First-principles data

With DFT-r2SCAN, we obtain for Cu₃AsSeS₃ in Cm (T = 300 K) a lattice thermal conductivity within one 100 nm grain (a) of 2.2 W/(m K), a lattice thermal conductivity within one 100 nm grain (b) of 2.1 W/(m K) and a lattice thermal conductivity within one 100 nm grain (c) of 2.0 W/(m K).

With r²SCAN+rVV10, we obtain for MnSbS₂Br in C2/m (T = 300 K) a lattice thermal conductivity within one 100 nm grain (a) of 0.85 W/(m K), a lattice thermal conductivity within one 100 nm grain (b) of 2.0 W/(m K) and a lattice thermal conductivity within one 100 nm grain (c) of 0.82 W/(m K).